First-principles data

Y4GeBiSe2 (space group Imma), -2% biaxial strain in the (001) plane by optPBE-vdW → computed energy gap 0.00 eV
Hf₂PdCu₃ (space group P4mm, #99) by PET-OMAD-S (machine-learned potential) → formation energy -0.33 eV per atom
ZrS₃(001) with a PdCoO₂(0001) overlayer by r2SCAN+rVV10 → shortest nearest-neighbour distance across the interface 2.25 angstrom, interfacial dipole energy -0.62 eV
RhGeO4 (space group Cmmm), +2% uniaxial strain along [010], other dimensions held by PBEsol → min. optical phonon freq. at Γ (imag. as negative) 139.1 cm-1
aluminate sodalite Ca₄Al₆O₁₂S by HSE06 → computed energy gap 4.99 eV
Cs2BaCeF8 (space group I-4m2) by r2SCAN → cell volume per atom 20.2 Å³/atom
BaLaMgNbO₆ (space group F-43m, #216) by HSE06 → computed energy gap 4.77 eV
RbMgH₃ (space group R-3m, #166) by r2SCAN + SOC → E_g (r2SCAN+SOC) 3.43 eV
Sr₂TiSiO₆ (space group Pnma, #62), non-spin-polarized by r2SCAN → crystal density 4.33 g cm⁻³, cohesive energy E_c 6.27 eV per atom
orthorhombic CaTiO₃ by r2SCAN → crystal density 4.06 g cm⁻³, energy relative to competing phases -32 meV per atom, cohesive energy E_c 6.50 eV per atom; vs experiment: density 4.1 g/cm³ (orthorhombic phase II, 298 K)
Sc₄PbC₂Bi (space group P-6m2, #187) by r2SCAN → D(E_F) with spin-orbit interaction 0.44 per eV per atom
Ta₅Si₃(211) contact to cubic C(100), lattice match 2 by r2SCAN+rVV10 with HSE06 band edges (remark: this method failed a lab check: a barrier's change between two metals on one substrate) → Schottky barrier to the conduction band 3.94 eV, Schottky barrier to the valence band 1.36 eV
Pt7InGe2 (space group I4/mmm) by r2SCAN → shear modulus G 57.4 GPa, modulus of elasticity 158 GPa, lateral contraction ratio ν 0.37, crystal density 16.5 g cm⁻³, bulk modulus 208 GPa, universal elastic anisotropy index 0.42
LiAg₄F₇ (space group P1, #1) by r2SCAN → ⟨V_Bader⟩(Li) 3.2 Å^3, ⟨V_Bader⟩(Ag) 16.2 Å^3, ⟨V_Bader⟩(F) 12.8 Å^3
Y2RhPd (space group Fm-3m) by r2SCAN → DOS at the Fermi level 0.51 per eV per atom
delafossite CuInO₂ (space group R-3m, #166), Ni-for-In substitution, 1 in every 7 substituted by HSE06 → computed largest energy gap near the Fermi level 1.183 eV, computed gap between the highest occupied and lowest unoccupied levels 0.000 eV, M_tot per cell 1 μB, maximum atom-resolved spin moment 1.712 μB